Computed values

r2SCAN meta-GGA run on GaCu₂DySr₂O₇(3 1 0) surface (space group Ima2, no. 46), top layer Cu, then Ga finished: work function φ = 4.06 eV
HSE06 hybrid DFT run on WTa₂Hf₃N₆ (space group P3m1, no. 156) finished: electronic density of states near the Fermi level (within about 0.4 eV) = 0.244 states/eV per atom
r2SCAN meta-GGA run on A15 V3As (space group Pm-3n), As 3d core level, reference: arsenic, in space group 166 finished: binding energy EB (EF = 0) = 41.17 eV, core-level shift (CLS) = -0.53 eV, initial-state BE shift = -0.56 eV, final-state contribution to the CLS = 0.03 eV
r2SCAN meta-GGA run on CsB₅O₈(0 0 1) surface (space group P2₁/c, no. 14), top layer a half-occupied layer of O, then 2 O, a half-occupied layer of B, B, a half-occupied layer of B, a half-occupied layer of O and O, from the bulk band edges finished: VBM depth below vacuum = 8.81 eV